DFT results

compound & symmetry & case & experimental value & method & remark & result \\
\hline
M-yttrium orthotantalate & - & neutral vacancy on the O sublattice (V_O), at (0.24, 0.47, 0.21), Wyckoff 8f, μ_O at the O-rich limit & - & r2SCAN & - & unrelaxed formation energy 6.47 eV; change of net moment 0.0 μB \\
monoclinic As2Se2S & C2/m & - & As2Se2S (amorphous): optical gap 1.94 eV & GW (G0W0 from r²SCAN) & - & theoretical band gap 1.24 eV \\
trigonal Cs2Y2S3Te & P3m1 & - & - & r2SCAN & - & formation energy -2.02 eV/atom \\
tetragonal CaMgZn2O4 & I-42m & - & - & HSE06 & - & theoretical least direct gap 3.66 eV; theoretical band gap with spin-orbit coupling 3.61 eV \\
monoclinic KCu3Te2 & C2/m & electrons as charge carriers & - & r²SCAN with spin–orbit coupling & The undoped crystal's own electrons and holes change the coefficient by 10 μV/K or more up to 10¹⁸ per cm³ at 900 K, and the second set's often at heavier doping and lower temperature too. Those values hang on the gap, and on giving electrons and holes the same relaxation time. r2SCAN usually makes a gap too narrow. HSE06 gives these bands a gap of 1.28 eV & highest power factor over relaxation time (300 K) 11 ×10¹⁰ W/(m K² s); highest power factor over relaxation time (600 K) 29 ×10¹⁰ W/(m K² s); highest power factor over relaxation time (900 K) 45 ×10¹⁰ W/(m K² s) \\
monoclinic SbSe2 & C2/m & vacancy on the Sb sublattice (V_Sb) & - & r²SCAN+rVV10 with HSE06 band edges & - & transition level above valence band (+1/-3) 0.54 eV; transition level below conduction band (+1/-3) 0.67 eV \\
tetragonal LaMg2Al2 & I4/mmm & - & - & r2SCAN & - & bulk modulus 55 GPa \\
orthorhombic Ba2CdBiAs & Cmc2_1 & - & - & r²SCAN+rVV10 & - & field gradient Vzz (As) -14.6 ×10²¹ V/m²; field gradient's asymmetry (As) 0.71; quadrupole coupling size (As) 110 MHz; highest NQR line (As) 59.5 MHz \\
orthorhombic Cu2Au5Al & Pbam & - & - & the RPA on formation and cohesion (on r²SCAN's orbitals) & - & cohesive energy by the RPA 3.43 eV per atom; formation energy by the RPA -0.16 eV per atom \\
Mg2Zn2In3 & Cmmm & - & - & r2SCAN & - & plasma frequency 7.53 eV; rms Fermi velocity 11.5 ×10⁵ m/s; resistivity times mean free path 10.5 ×10⁻¹⁶ Ω m²; lowest plasma frequency 6.76 eV; highest plasma frequency 8.22 eV; resistivity times mean free path along best axis 9.37 ×10⁻¹⁶ Ω m² \\
CaY2O4 & Fd-3m & - & - & r2SCAN & - & electron density of states mass 1.2 m_e; effective density of conduction states at 300 K 3.3e+19 per cm³; distance to the next conduction band 0.00 eV; hole mass 2.0 m_e; hole density of states mass 8.5 m_e; effective density of valence states at 300 K 6.2e+20 per cm³ \\
Pd4S(001) (P-42_1c)/AlTi4N3(0001) (P6_3/mmc) stack & - & - & - & r²SCAN+rVV10 & - & work of separation 5.12 J/m²; shortest distance across 2.53 Å; contact potential -0.211 eV \\